Calculated properties

actinium oxyfluoride (AcOF) in R-3m
functional: r²SCAN+rVV10
volume of the unit cell (hexagonal axes, 18 atoms): 315.9 Å³
volume per atom: 17.55 Å³

MnLa4OS6 in P63mc
functional: r2SCAN
cell volume (Z = 2): 537.6 Å³
volume per atom: 22.40 Å³

Cr3K2F9 in Cmmm
functional: r²SCAN+U
cell volume (28 atoms): 397.6 Å³

B2 RhGa in Pm-3m
functional: MS2
volume of the conventional unit cell (2 atoms): 26.88 Å³

CdCa2O3 in Immm
functional: SevenNet-0 (machine-learned potential)
volume of the conventional unit cell (Z = 2): 167.5 Å³

Sr2SiS4 in P21
functional: r2SCAN
unit cell volume (14 atoms): 346.6 Å³

pentatitanium trisilicide (Ti5Si3) in P63/mcm
functional: r2SCAN
unit-cell volume: 245.3 Å³
number of atoms in the cell: 16

In6P4SbAs in C222
functional: PBEsol
unit cell volume: 653.7 Å³
number of formula units Z: 2

SnCaRb2Te4 in I-42m
functional: PBEsol
volume of the unit cell: 585.0 Å³
number of formula units Z: 2

thallium antimony ditelluride (TlSbTe2) in C2/m
functional: r²SCAN+rVV10
unit cell volume (Z = 4): 531.4 Å³

dirubidium disulfide (Rb2S2) in Immm
functional: r²SCAN+rVV10
unit cell volume (8 atoms): 290.9 Å³

AuAg2SF2 in C2/c
functional: SevenNet-0 (machine-learned potential)
remark: doubtful: it relaxed to a cell whose proportions differ from the given one's by over 8%
volume of the conventional unit cell (Z = 4): 425.2 Å³